Calculated properties

DFT-r2SCAN gives CaLaInSn (Pmmm) an E_hull of 94 meV/atom, a cohesive energy of 3.61 eV/atom, a N(E_F) of 0.42 per eV per atom, a bare Sommerfeld coefficient of 3.96 mJ/(mol K²), a ρ of 5.81 g cm⁻³ and an energy of formation including the spin-orbit interaction of -0.701 eV/atom.

DFT-r2SCAN predicts that hexagonal ZrSbH (P-6m2, hexagonal) has an E_hull of 0.0 meV/atom, a cohesive energy of 4.27 eV/atom, a N(E_F) of 0.003 per eV per atom, a bare Sommerfeld coefficient of 0.024 mJ/(mol K²), a ρ of 7.22 g cm⁻³ and an energy of formation including the spin-orbit interaction of -0.747 eV/atom.

DFT-r2SCAN predicts that Ba2CuGa2 (C2/m) has an E_hull of 111 meV/atom, a cohesive energy of 3.02 eV/atom, a N(E_F) of 0.59 per eV per atom, a bare Sommerfeld coefficient of 7.00 mJ/(mol K²) and a ρ of 5.64 g cm⁻³.

DFT-r2SCAN predicts that rhombohedral Pu6PaO12 (R-3, rhombohedral) has an E_hull of 0.0 meV/atom, a cohesive energy of 6.76 eV/atom, a N(E_F) of 0.92 per eV per atom, a bare Sommerfeld coefficient of 41.0 mJ/(mol K²), a ρ of 10.74 g cm⁻³ and an energy of formation including the spin-orbit interaction of -3.598 eV/atom.

DFT-r2SCAN predicts that Ti4ZnAlC2 (P-6m2) has an E_hull of 33 meV/atom, a cohesive energy of 5.58 eV/atom, a N(E_F) of 0.50 per eV per atom, a bare Sommerfeld coefficient of 9.36 mJ/(mol K²) and a ρ of 4.64 g cm⁻³.

DFT-r2SCAN gives monoclinic PtPd2Mg8 (C2/m, monoclinic) an E_hull of 34 meV/atom, a cohesive energy of 3.00 eV/atom, a N(E_F) of 0.32 per eV per atom, a bare Sommerfeld coefficient of 8.2 mJ/(mol K²), a ρ of 4.92 g cm⁻³ and an energy of formation including the spin-orbit interaction of -0.481 eV/atom.

DFT-r2SCAN gives orthorhombic Pt2Ir2La3Si4 (Immm, orthorhombic) an E_hull of 0.0 meV/atom, a cohesive energy of 6.30 eV/atom, a N(E_F) of 0.60 per eV per atom, a bare Sommerfeld coefficient of 15.5 mJ/(mol K²), a ρ of 9.89 g cm⁻³ and an energy of formation including the spin-orbit interaction of -1.196 eV/atom.

DFT-r2SCAN predicts that monoclinic V5Se2S2 (C2/m, monoclinic) has an E_hull of 83 meV/atom, a cohesive energy of 4.79 eV/atom, a N(E_F) of 0.06 per eV per atom, a bare Sommerfeld coefficient of 1.35 mJ/(mol K²) and a ρ of 5.22 g cm⁻³.